DFT results

According to PBEsol, MoRu2Al in Fm-3m, No. 225 has a lowest q = 0 optical phonon frequency ν_opt (minus sign if imaginary) of 150.0 cm-1, a mean linear expansion coefficient α at room temperature of 7.900 ppm/K, a mode-averaged Grüneisen parameter at room temperature of 2.248, a Cp at room temperature of 95.28 J/(mol K) and a S_298.15 of 118.20 J/(mol K).
At the PBEsol level, HfRuNiSi2 in I-4m2, No. 119 shows a lowest q = 0 optical phonon frequency ν_opt (minus sign if imaginary) of 116.2 cm-1, a mean linear expansion coefficient α at room temperature of 7.749 ppm/K, a mode-averaged Grüneisen parameter at room temperature of 1.826, a Cp at room temperature of 111.30 J/(mol K) and a S_298.15 of 136.45 J/(mol K).
According to PBEsol, Li2PdAl in F-43m has a lowest q = 0 optical phonon frequency ν_opt (minus sign if imaginary) of 204.7 cm-1, a mean linear expansion coefficient α at room temperature of 16.91 ppm/K, a mode-averaged Grüneisen parameter at room temperature of 1.451, a Cp at room temperature of 88.36 J/(mol K) and a S_298.15 of 99.36 J/(mol K).
At the PET-OMAD-S (machine-learned potential) level, InB3P4 in I-42m, No. 121 shows a lowest q = 0 optical phonon frequency ν_opt (minus sign if imaginary) of 157.3 cm-1, a mean linear expansion coefficient α at room temperature of 3.014 ppm/K, a mode-averaged Grüneisen parameter at room temperature of 0.566, a Cp at room temperature of 142.08 J/(mol K) and a S_298.15 of 127.84 J/(mol K).
At the PBEsol level, antifluorite Mg2Sn in Fm-3m, No. 225 shows a lowest q = 0 optical phonon frequency ν_opt (minus sign if imaginary) of 190.8 cm-1, a mean linear expansion coefficient α at room temperature of 16.08 ppm/K, a mode-averaged Grüneisen parameter at room temperature of 1.381, a Cp at room temperature of 72.33 J/(mol K) and a S_298.15 of 103.05 J/(mol K). Experiment gives it a linear thermal expansion coefficient of 16 10⁻⁶/K (300 K), a Grüneisen parameter of 1.27 (high-temperature value, thermal expansion), a heat capacity of 72.5 J/(mol K) (300 K) and a standard entropy of 101.5 J/(mol K) (298 K).
At the PBEsol level, hexagonal NiSe shows a lowest q = 0 optical phonon frequency ν_opt (minus sign if imaginary) of 102.4 cm-1, a mean linear expansion coefficient α at room temperature of 14.23 ppm/K, a linear thermal expansion coefficient perpendicular to the c axis at room temperature of 12.93 ppm/K, a CTE ∥ c at room temperature of 16.84 ppm/K, a mode-averaged Grüneisen parameter at room temperature of 2.151 and a Cp at room temperature of 49.98 J/(mol K). Measurements on NiSe (phase not stated) find a heat capacity of 53.4 J/(mol K) (298 K).
At the PET-OMAD-S (machine-learned potential) level, sulvanite Cu3NbTe4 shows a lowest q = 0 optical phonon frequency ν_opt (minus sign if imaginary) of 50.08 cm-1, a mean linear expansion coefficient α at room temperature of 12.97 ppm/K, a mode-averaged Grüneisen parameter at room temperature of 0.841, a Cp at room temperature of 193.04 J/(mol K) and a S_298.15 of 320.32 J/(mol K).
According to PBEsol, Al3P2Sb in P3m1, No. 156 has a lowest q = 0 optical phonon frequency ν_opt (minus sign if imaginary) of 58.34 cm-1, a mean linear expansion coefficient α at room temperature of 2.938 ppm/K, a linear thermal expansion coefficient perpendicular to the c axis at room temperature of 3.116 ppm/K, a CTE ∥ c at room temperature of 2.583 ppm/K, a mode-averaged Grüneisen parameter at room temperature of 0.408 and a Cp at room temperature of 129.30 J/(mol K).